First-principles data

Compound & Space group & System & Functional & Result \\
\hline
Ba$_6$As$_3$O$_2$ & #139 & - & r2SCAN+rVV10 & ε$_2$^inter(0.5 eV) 12; ε$_2$^inter(0.75 eV) 4.8; ε$_2$^inter(1 eV) 2.8; ε$_2$^inter(1.25 eV) 1.1; ε$_2$^inter(1.5 eV) 0.03; ε$_2$^inter(2 eV) 1.1 \\
Hf2Co3Sn2 & R3m & - & r2SCAN & shortest Co–Sn distance 2.62 Å; shortest Hf–Co distance 2.62 Å \\
La6Bi2SbTe3 & C2/m & - & r2SCAN+rVV10 & ħω_p 3.53 eV; Fermi-surface rms average of v$_F$ 6.09 ×10⁵ m/s; product of electrical resistivity ρ and carrier mean free path λ 24.9 ×10⁻¹⁶ Ω m²; minimum plasma frequency 3.39 eV; maximum plasma frequency 3.77 eV; resistivity–mean free path product along the best axis 22.2 ×10⁻¹⁶ Ω m² \\
CuCr$_4$TiSe$_8$ & #216 & - & r2SCAN & EFG V$_{zz}$ (Cu) 0.00 ×10²¹ V/m²; EFG V$_{zz}$ (Cr) -0.72 ×10²¹ V/m²; chromium electric field gradient (EFG) asymmetry parameter 0.00; magnitude of C$_Q$(Cr) 2.62 MHz; maximum chromium nuclear quadrupole resonance (NQR) frequency 1.31 MHz; EFG V$_{zz}$ (Ti) 0.00 ×10²¹ V/m² \\
TaRuSb & #216 & holes & HSE06+SOC & (S²σ/τ)_max at T = 300 K subject to abs(S) ≥ 100 μV/K 23 ×10¹⁰ W/(m K² s) \\
Mo$_3$Mn$_3$Si$_2$ & #155 & - & r2SCAN & net magnetization 0.0 Bohr magnetons per atom \\
MnAu6Sn & C2/m & - & r2SCAN & Mn spin moment magnitude (with SOC) 4.33 μ_B; net spin moment with SOC 4.43 μB per formula unit \\
SrCa$_4$Sn$_{15}$ & #123 & - & r2SCAN & avg. Bader vol. (Sr) 18.6 Å^3; avg. Bader vol. (Ca) 14.4 Å^3; avg. Bader vol. (Sn) 30.8 Å^3 \\